Computed values

GeSi5C6 (space group P3m1)
functional: MACE-MPA-0 (machine-learned potential)
volume of the conventional unit cell (12 atoms): 130.2 Å³
volume per atom: 10.85 Å³

Zr-Mo compound Zr2Mo (space group Fmmm)
functional: r2SCAN meta-GGA
unit cell volume (12 atoms): 244.0 Å³

hafnium niobium nitride (HfNb5N6) (space group Cmmm)
functional: WC
cell volume: 259.3 Å³
number of atoms in the cell: 24

WSeICl2 (space group Immm)
functional: r2SCAN+rVV10
volume of the unit cell (Z = 4): 534.2 Å³

LaAsTe3 (space group P21/m)
functional: MACE-MPA-0 (machine-learned potential)
remark: doubtful: it relaxed to a cell whose proportions differ from the given one's by over 8%
unit cell volume: 309.6 Å³
number of formula units Z: 2

Ti-Nb-Ni-Zn compound TiNbNi2Zn2 (space group P-3m1)
functional: r2SCAN meta-GGA
unit cell volume (6 atoms): 80.15 Å³

cesium indium telluride (CsIn2Te4) (space group P-1)
functional: r2SCAN+rVV10
unit cell volume: 572.0 Å³
number of formula units Z: 2
volume per atom: 40.86 Å³

magnesium zinc chloride (MgZnCl4) (space group P2/m)
functional: r2SCAN meta-GGA
cell volume (6 atoms): 136.4 Å³